Calculated properties

r2SCAN run on MnFeGa (Pnma) finished: maximum local magnetic moment = 3.38 μ_B, net magnetization = 1.691 T, spin polarization ratio at the Fermi energy (absolute value) = 27 %, FM stabilisation energy against the most favourable competing order = 96 meV per magnetic atom
HSE06 run on RbSbP2S6 (P21) finished: theoretical Eg = 3.13 eV
r2SCAN run on WMoNiP3 (C2/m) finished: absorptive part of the interband relative permittivity at 3 eV = 14, absorptive part of the interband relative permittivity at 5 eV = 13
r2SCAN, with HSE06's ε∞ run on Li3Ta4O12 (P1) finished: highest optical phonon frequency for q → 0 including the nonanalytic term = 939 1/cm, width of the negative-permittivity region between 770 and 1250 cm⁻¹ = 48.7 1/cm
r2SCAN run on monoclinic Ba₄AmIr₃O₁₂ (No. 12) finished: enthalpy of formation = -2.17 eV atom⁻¹
r2SCAN run on trigonal BaZrV₂O₈ (No. 164) finished: enthalpy of formation = -3.08 eV atom⁻¹
r2SCAN run on rhombohedral Na₂Sr(CO₃)₂ (No. 148) finished: electric field gradient Vzz at Na = -0.07 ×10²¹ V/m², asymmetry parameter of the electric field gradient at Na = 0.00, Na quadrupolar coupling constant CQ (absolute value) = 0.177 MHz, highest nuclear quadrupole resonance frequency of sodium = 0.088 MHz, electric field gradient Vzz at Sr = -8.26 ×10²¹ V/m², asymmetry parameter of the electric field gradient at Sr = 0.00
r2SCAN run on monoclinic Mg₃ZrTi₂N₆ (No. 12) finished: theoretical Eg = 0.87 eV
r2SCAN run on BaLaMg4Pt2 (Amm2) finished: electron occupation of the 5p subshell per barium atom = 6.0, normalized first moment of the occupied Ba 5p projected density of states about EF = -13.64 eV, electron occupation of the 5d subshell per lanthanum atom = 2.6, normalized first moment of the occupied La 5d projected density of states about EF = -1.86 eV, electron occupation of the 4f subshell per lanthanum atom = 0.2, normalized first moment of the occupied La 4f projected density of states about EF = -1.52 eV
r2SCAN+U run on calcite-type ferric borate, evaluated at temperature T = 300 K finished: lattice component of thermal conductivity (κl) = 17 W m⁻¹ K⁻¹, phonon thermal conductivity of the isotopically pure crystal = 17 W m⁻¹ K⁻¹, lattice thermal conductivity κL for 100 nm grains = 11 W m⁻¹ K⁻¹, thermal diffusivity α (lattice only) = 5.9 mm²/s, CV = 2.87 MJ/(m³ K), heat-capacity-weighted anharmonic linewidth-to-frequency ratio in percent = 1.0
r2SCAN+rVV10 run on IrVSe4 (Cm) finished: shear elastic modulus = 23.1 GPa, Young's modulus (Y) = 59.1 GPa, Poisson's ratio = 0.28, volumetric mass density = 7.51 g/cm³, bulk modulus (K) = 31.3 GPa, universal elastic anisotropy (AU) = 7.6
r2SCAN run on trigonal CaLa₂In₃ (No. 164) finished: volume = 30.2 Å3/atom
r2SCAN run on orthorhombic Mn₅Co₃ (No. 65) finished: ⟨V_Bader⟩(Mn) = 11.7 Å^3, ⟨V_Bader⟩(Co) = 13.1 Å^3
r2SCAN run on trigonal K₃Mg₂ZnF₉ (No. 164) finished: convex hull distance ΔE_hull = 1 meV atom⁻¹, atomization energy per atom = 4.35 eV atom⁻¹, volumetric mass density = 3.47 g/cm³
r2SCAN run on orthorhombic NaZn₂(SeO₃)₂(OH) (No. 62) finished: electric field gradient Vzz at Na = 0.47 ×10²¹ V/m², asymmetry parameter of the electric field gradient at Na = 0.85, Na quadrupolar coupling constant CQ (absolute value) = 1.18 MHz, highest nuclear quadrupole resonance frequency of sodium = 0.656 MHz, electric field gradient Vzz at H = 4.31 ×10²¹ V/m², asymmetry parameter of the electric field gradient at H = 0.02
r2SCAN run on tetragonal sodium zinc antimonide (NaZnSb) (No. 129) finished: theoretical Eg = 0.00 eV